Calculated properties

Compound	Space group	Method	Result
Sr2PbTiO6	P4mm	PBE+rVV10L	conventional cell volume 147.0 Å³; number of atoms in the cell 10; volume per atom 14.70 Å³
CoInGa₂(BO₃)₄	R-3, rhombohedral	r2SCAN meta-GGA	volume of the unit cell (hexagonal axes, Z = 3) 531.0 Å³